C$_5$H$_6$BrNO$_4$S (P2$_1$/c, #14) | r²SCAN+rVV10 shifted to the HSE06 gap | refractive index at long wavelengths 1.72 | electronic permittivity 2.95 | refractive index at 589 nm 1.75 | birefringence at long wavelengths 0.236 | birefringence at 589 nm 0.264 | Abbe number 35
hexagonal Pd$_2$Si | r2SCAN | root-mean-square Fermi velocity 7.44 10⁵ m/s | plasma frequency along a 4.19 eV | plasma frequency along b 4.19 eV | plasma frequency along c 4.94 eV
Ta-V-Pt compound TaVPt$_6$ (P4/mmm, #123) | r2SCAN | nearest neighbours (Pt–Pt) 2.77 Å | nearest neighbours (Ta–Pt) 2.77 Å | nearest neighbours (V–Pt) 2.79 Å
Mg-Ce-Cu compound MgCeCu$_2$ (P6$_3$/mmc, #194) | r2SCAN (remark: doubtful: the average over energy may be far from the value at the Fermi level itself, and can even change the other way) | density of states within about 0.2 eV of the Fermi level 1.567 states/eV per atom
cerium cobalt germanide CeCoGe$_3$ (I4mm, #107) | r2SCAN | electrons per atom (filled shells, Ce 5d) 2.3 | band centre from the Fermi level (filled shells, Ce 5d) -3.36 eV | electrons per atom (filled shells, Ce 4f) 1.2 | band centre from the Fermi level (filled shells, Ce 4f) -0.49 eV | electrons per atom (filled shells, Co 3d) 8.0 | band centre from the Fermi level (filled shells, Co 3d) -1.94 eV
Au-Cu-Zn compound AuCu$_6$Zn (P4/mmm, #123) | MACE-MPA-0 (machine-learned potential) | volume 13.1 Å³ per atom
ClHPa (R-3m, #166) | r²SCAN+rVV10 | quadrupole coupling size (Cl) 4.98 MHz | highest NQR line (Cl) 2.49 MHz
La-Ni-Ga compound LaNi$_6$Ga$_4$ (P-6m2, #187) | r2SCAN | interband ε2 (3 eV) 11 | interband ε2 (5 eV) 8.3